[r2SCAN meta-GGA] purple plague (AuAl2) (Fm-3m), dilute Sr solute (remark: it replaces Al; with a chemical potential of -0.63 eV for the replaced atom): impurity solution energy relative to its pure element = 1.28 eV
[r2SCAN meta-GGA] D019 Co3Pt, dilute Al solute (remark: it replaces Co; with a chemical potential of -0.1 eV for the replaced atom): impurity solution energy relative to its pure element = -1.10 eV
[r2SCAN meta-GGA] bcc Cr, dilute Pd solute (remark: it replaces Cr): impurity solution energy relative to its pure element = 0.44 eV, heat of solution ΔH_sol at the solubility limit = 0.74 eV, ΔV = 7.6 Å³ per solute atom, μ_solute = 0.5 Bohr magnetons